| Compound | Space group | Case | Functional | Remark | Result | measured |
|---|---|---|---|---|---|---|
| calcite-type AlBO3 | R-3c | - | r2SCAN | - | peak center of the strongest Raman line 936 cm⁻¹; area percentage of the strongest Raman peak 85; absolute Raman efficiency of the dominant peak 17 ×10⁻⁹ per cm per sr; Raman efficiency summed over all modes 20 ×10⁻⁹ per cm per sr; mean ε∞ 3.04 | - |
| tetragonal Ca2PtCu3Ge4 | #115 | - | r2SCAN | - | bulk elastic modulus 92 GPa | - |
| tetragonal Ta4ZnB | #124 | compare: mixture | RPBE | - | V_RPBE 15.56 Å3/atom; energy of formation E_f at the RPBE level -0.296 eV/atom | - |
| tetragonal La2Pt4GeSb3 | #115 | - | r2SCAN | - | imaginary part of the interband dielectric function at 3 eV 12; imaginary part of the interband dielectric function at 5 eV 7.8 | - |
| orthorhombic K2PtS2(001)/tetragonal copper indium sulfide (101) heterojunction | - | - | r2SCAN+rVV10 with HSE06 band edges | - | VBO (film − the substrate) 0.595 eV; CBO (film − the substrate) 1.81 eV | - |
| monoclinic CoFeP4O12 | #15 | - | r2SCAN+U | - | energy above the convex hull 0.0 meV per atom; ρ 3.30 g cm⁻³ | - |
| orthorhombic SrLa2SnN4 | #63 | - | r2SCAN | - | electron effective mass along [100] 0.23 m0; electron effective mass along c 0.32 m0; b-axis electron effective mass 0.67 m0 | - |
| RhIrO4 | Cmmm | - | r2SCAN | - | main component Vzz of the EFG tensor at Rh -3.43 ×10²¹ V/m² | - |
| monoclinic CrSb2S6 | #12 | - | r2SCAN+rVV10 | - | RMS atomic displacement (S, a axis, 298 K) 0.103 Å; RMS atomic displacement (S, b axis, 298 K) 0.098 Å; rms displacement of S along c at 298 K 0.097 Å | - |
| tetragonal PtZn8 | #139 | - | r2SCAN+D3(BJ)+SOC | - | DOS within ~0.4 eV of EF 0.243 states/eV per atom | - |
| orthorhombic ScCo2BC | #63 | - | r2SCAN | - | mean Bader atomic volume of scandium 9.2 Å^3; mean Bader atomic volume of cobalt 10.7 Å^3; mean Bader atomic volume of boron 9.7 Å^3; mean Bader atomic volume of carbon 11.1 Å^3 | - |
| indium monoselenide (0001) [P-6m2] on top of hexagonal InGaO3(0001) | - | - | r2SCAN+rVV10 | - | ideal work of separation 0.25 J/m2; shortest film–substrate distance 3.19 Å; interface dipole potential step ΔV -0.32 eV | - |
| triclinic CaCo2(P2O7)2 | #1 | - | r2SCAN+U | - | modulus of rigidity (G) 47.6 GPa; Young's modulus E 120 GPa; Poisson coefficient 0.26; ρ 3.38 g cm⁻³; bulk modulus 79.8 GPa; Ranganathan–Ostoja-Starzewski anisotropy index 0.70 | - |
| LiBaLaIrO6 | F-43m | - | r2SCAN | - | formation energy per atom -2.30 eV/atom | - |
| tetragonal AlAg2 | #139 | - | optB88-vdW | - | min. optical phonon freq. at Γ (imag. as negative) 113.0 cm⁻¹ | - |
| Ni(001) on Al2O3(11−20) (corundum structure) | - | - | r2SCAN+rVV10 with HSE06 band edges | - | barrier height ΦBn 3.43 eV | Ni on Al2O3: Schottky barrier for electrons 3.5 eV (approximate, MOCVD film on GaN, reverse bias -1 V, thermal I-V activation energy) |
| tetragonal BaMg2Sn2O7 | #139 | - | HSE06 | - | high-frequency dielectric constant ε∞ 3.68; n 1.92; Δn 0.026; sub-bandgap reflectance 0.099; electronic polarizability αe 16.7 Å³ per formula unit | - |
| Y2Co(SO4)2(TeO3)2 | P-1 | - | r2SCAN+U and HSE06 | - | band center of the strongest IR absorption 1161 cm⁻¹; intensity of the strongest infrared line 2262 km/mol; total IR intensity 14575 km/mol; highest LO frequency of the IR-active modes 1227 cm⁻¹ | - |
| Y5ScCu6 | Immm | - | r2SCAN | - | imaginary part of the interband dielectric function at 0.5 eV 60; imaginary part of the interband dielectric function at 0.75 eV 51; imaginary part of the interband dielectric function at 1 eV 30; imaginary part of the interband dielectric function at 1.25 eV 13; imaginary part of the interband dielectric function at 1.5 eV 7.3; imaginary part of the interband dielectric function at 2 eV 6.3 | - |
| R-3m Ba3V2O8(01-15) on Pnma GeS(100) | - | - | r2SCAN+rVV10 | - | ideal work of separation 0.48 J/m2; shortest film–substrate distance 2.35 Å; interface dipole potential step ΔV -0.45 eV | - |
| monoclinic WO(P2O7) | #12 | O vacancy (V_O), Wyckoff position 8j (0.11, 0.26, 0.11), chemical potential limit giving the lowest defect formation energy | r2SCAN+rVV10 with HSE06 band edges | further charges may be stable | ΔEf(q = +2) with the Fermi energy at the VBM -4.24 eV; ΔEf(q = +1) with the Fermi energy at the VBM -2.00 eV | - |
| orthorhombic CaGe2O5 | - | holes in the valence band | r2SCAN + SOC | The holes are so heavy that they may hop rather than move in bands, which the calculation assumes | S (300 K, doping 1e+18 cm⁻³) 796 uV/K; S (300 K, doping 1e+19 cm⁻³) 598 uV/K; S (300 K, doping 1e+20 cm⁻³) 400 uV/K; S (300 K, doping 1e+21 cm⁻³) 205 uV/K | - |
| rock-salt protactinium nitride (100) on top of hexagonal hafnium(10-10) | - | - | r2SCAN+rVV10 | - | ideal work of separation 3.12 J/m2; shortest film–substrate distance 2.27 Å; work function difference (film minus the substrate) -1.17 eV | - |
| monoclinic Rb2AcUTe4 | #10 | - | r2SCAN+rVV10 | - | calculated direct band gap 0.46 eV | - |